Calculated properties

r2SCAN+D3(BJ) run on Pt2Se3Te (#12) finished: unit cell volume = 520.2 Å³, number of formula units Z = 4, volume per atom = 21.67 Å³
optB88-vdW run on Re2P (rhenium phosphide) (#62) finished: unit cell volume = 167.9 Å³, number of atoms in the cell = 12
PET-OMat-S (machine-learned potential) run on W-Ir compound WIr (#65) finished: unit cell volume (Z = 4) = 123.0 Å³, volume per atom = 15.38 Å³
r²SCAN run on Cd4Te3S (#121) finished: unit cell volume = 520.2 Å³, number of atoms in the cell = 16, volume per atom = 32.51 Å³
GGA-PBEsol run on C11b Cr2Al (I4/mmm) finished: unit cell volume (Z = 2) = 73.23 Å³
r²SCAN run on Ga2AsSb (Cm) finished: unit cell volume = 412.7 Å³, number of formula units Z = 4
SevenNet-0 (machine-learned potential) run on Si2GeO6 (#5) finished: unit cell volume = 246.6 Å³, number of formula units Z = 2
r2SCAN+rVV10 run on Pr5InAs4 (praseodymium indium arsenide) (#63) finished: unit cell volume = 1147 Å³, number of formula units Z = 4, volume per atom = 28.67 Å³
r²SCAN run on Ti13O22 (P-1) finished: unit cell volume = 746.2 Å³, number of atoms in the cell = 70
r²SCAN run on NdIrP (neodymium iridium phosphide) (#109) finished: unit cell volume (12 atoms) = 236.7 Å³, volume per atom = 19.73 Å³
r²SCAN run on Cd3Se2Te (#10) finished: unit cell volume (Z = 2) = 299.3 Å³, volume per atom = 24.94 Å³
GGA-PBE run on Zr4CON2 (#47) finished: unit cell volume = 99.20 Å³, number of atoms in the cell = 8, volume per atom = 12.40 Å³
r2SCAN+SOC run on Mg-Hf-Rh-Zn compound MgHfRh4Zn2 (#123) finished: unit cell volume = 116.0 Å³, number of formula units Z = 1, volume per atom = 14.50 Å³
r2SCAN+rVV10 run on Na3TaO4 (sodium tantalum oxide) (#15) finished: unit cell volume (64 atoms) = 755.8 Å³
GGA-PBE run on HfWO5 (hafnium tungsten oxide) (#51) finished: unit cell volume = 177.4 Å³, number of formula units Z = 2
BEEF-vdW run on BaMgYTaO6 (#216) finished: unit cell volume (Z = 4) = 524.2 Å³
r²SCAN run on Sr2NiPt4Ga3 (P-4m2) finished: unit cell volume (10 atoms) = 190.0 Å³
PET-OMat-S+D3(BJ) (machine-learned potential) run on Ba4BiI5 (barium bismuth iodide) (#71) finished: unit cell volume = 966.9 Å³, number of atoms in the cell = 20
rev-vdW-DF2 run on PbClI (#62) (remark: doubtful: two programs disagree under rev-vdW-DF2) finished: unit cell volume (12 atoms) = 361.7 Å³
GFN1-xTB (tight binding) run on C3Si (#115) finished: unit cell volume (Z = 1) = 32.83 Å³
SevenNet-0 (machine-learned potential) run on LaRu2Si2 (lanthanum ruthenium silicide) (#139) finished: unit cell volume = 180.2 Å³, number of formula units Z = 2
r²SCAN run on Ca-Ag-In compound CaAg5In (#62) finished: unit cell volume (Z = 4) = 574.6 Å³
r²SCAN run on Th-Pd-Al compound ThPd2Al3 (#191) finished: unit cell volume (Z = 1) = 108.7 Å³
PET-MAD-S 1.6 (machine-learned potential) run on Ti3ZrNb2GeSi2 (#38) finished: unit cell volume = 298.8 Å³, number of atoms in the cell = 18